First-principles data

(10-11)-oriented hexagonal Laves phase WBe2 surface, terminated by a half layer of W, with 2 Be beneath and, on the other side, terminated by a half layer of W, with WBe beneath / r2SCAN / average surface energy 3.64 J m-2 / mean tensile surface stress averaged over in-plane directions 2.5 N/m
(0 0 1)-oriented tetragonal Sc2MgPd4Al surface (P4/mmm), terminated by a half layer of Pd, with ScAl beneath and, on the other side, terminated by a half layer of Pd, with ScMg beneath / r2SCAN / average surface energy 1.69 J m-2 / mean tensile surface stress averaged over in-plane directions 1.5 N/m
(1 1 0)-oriented cubic Ti6ZnBi surface (Pm-3), terminated by 2 Ti, with 2 Ti and 2 Ti beneath and, on the other side, ZnBi-terminated, with 2 Ti beneath / r2SCAN / average surface energy 1.66 J m-2 / mean tensile surface stress averaged over in-plane directions 1.6 N/m
(10-11)-oriented rhombohedral GdNi3 surface (R-3m), Gd-terminated, with Ni beneath and, on the other side, Ni-terminated, with Gd beneath / r2SCAN / average surface energy 1.78 J m-2 / mean tensile surface stress averaged over in-plane directions 2.7 N/m